## VPd6Al in P4/mmm
r2SCAN results
unsigned quadrupole coupling constant (QCC) of Al: 0.293 MHz
highest nuclear quadrupole resonance frequency of aluminum: 0.088 MHz